[r²SCAN+DMFT at 600 K] SrV2O5 (Pmmn, orthorhombic): relative DMFT spectral weight of the magnetic ions at the poorer gap edge (taken as 0 for no gap or a gap set by a wide band) = 84 %
[PBEsol+DMFT at 600 K] AcCoO3 (C2/c, monoclinic), double counting: following, kelvin: 600: relative DMFT spectral weight of the magnetic ions at the poorer gap edge (taken as 0 for no gap or a gap set by a wide band) = 72 %